Simulation summary

Q: What does r²SCAN+rVV10 with HSE06 band edges give for Si<sub>Al</sub> in AlK<sub>3</sub>P<sub>2</sub> (space group P-1) (Wyckoff position 2i (0.34, 0.61, 0.99), at the chemical potential limit that most favours the defect) (remark: further charges may be stable)?
A: The formation energy (charge +1, Fermi level at VBM) is -0.73 eV, the formation energy (charge 0, Fermi level at VBM) is 0.55 eV and the formation energy (charge -1, Fermi level at VBM) is 2.22 eV.

Q: What does r²SCAN+rVV10 give for BiI<sub>3</sub> (space group P-31m)?
A: The principal EFG component V<sub>zz</sub> at the Bi site is 1.16 ×10²¹ V/m², the Bi quadrupolar asymmetry parameter η<sub>Q</sub> is 0.00, the Bi quadrupolar coupling constant C<sub>Q</sub> (absolute value) is 11.8 MHz, the highest zero-field quadrupole resonance frequency of the Bi nuclei is 1.97 MHz, the principal EFG component V<sub>zz</sub> at the I site is -42.7 ×10²¹ V/m² and the I quadrupolar asymmetry parameter η<sub>Q</sub> is 0.07.